Simulation summary

r²SCAN with independent particles and HSE06's gap, at 589 nm gives rutile TiO2 in P42/mnm an optical birefringence at λ = 589 nm (provided ħω is below the direct bandgap) of 0.211 and a refractive index n at 589 nm (below the direct band gap) of 2.56.